Calculated properties

When Pb3P4O13 (P-1) is calculated with r2SCAN, the electrons per atom (filled shells, Pb 6s) is 1.9, the band centre from the valence band top (filled shells, Pb 6s) is -4.80 eV, the electrons per atom (filled shells, Pb 6p) is 0.8, the band centre from the valence band top (filled shells, Pb 6p) is -3.72 eV, the electrons per atom (filled shells, P 3p) is 1.1 and the band centre from the valence band top (filled shells, P 3p) is -5.76 eV.